monoclinic Cr2AgLiS4 (space group Cm, monoclinic); DFT (r2SCAN); magnetic moment: 6.0 μB per formula unit
cubic BiAs (space group Fm-3m, cubic); DFT-PBE; magnetic moment: 0.00 μB per formula unit
VFeAlC (space group P-3m1); DFT (r2SCAN); magnetic moment: 0.00 μB per formula unit
rhombohedral K3SbTe3Se (space group R3m, rhombohedral); r2SCAN+rVV10; magnetic moment: 0.00 μB per formula unit